Crystal	Symmetry	System	Method	Atomic volume [Å^3/atom]
Rh₄PtGa₅	P4/mmm	-	r²SCAN	13.8
CSe₂	P4₂/mnm	at 1.5 GPa	r²SCAN+rVV10	25.8
PbZnSe₂	P6₃mc	-	PBEsol	29.0
Sc₃Ni₄Zn₂	C2/m	-	r²SCAN	15.3
LuPtGa₅	P4/mmm	-	r²SCAN	17.9
In₂Ga₂ZnCuO₈	Pm	+1% uniaxial strain along [010]	PET-OMat-S (machine-learned potential)	12.1
AuInZrTe₃	P2₁/m	-	r²SCAN+rVV10	28.6
NiVO₄	C2/m	-	SevenNet-l3i5 (machine-learned potential)	11.7